HfSnO4 [Pmmm] by DFT-r2SCAN -> phononic thermal conductivity κph parallel to the crystallographic a axis at room temperature from the BTE at the r2SCAN level 22.95 W/(m K), b-axis lattice thermal conductivity at room temperature from the Boltzmann transport equation with r2SCAN 20.50 W/(m K), c-axis lattice thermal conductivity at room temperature from the Boltzmann transport equation with r2SCAN 37.20 W/(m K), phonon mean free path at 50% cumulative lattice thermal conductivity at room temperature (BTE, r2SCAN) 53.1 nm, κL (avg., isotopically pure, 300 K, r2SCAN-BTE) 27.45 W/(m K), four-phonon contribution to the total scattering rate of heat-carrying phonons at room temperature (BTE, r2SCAN) 4.4 %
CdGaAlSe4 [I-4] by r2SCAN+rVV10 -> E_f -0.84 eV/atom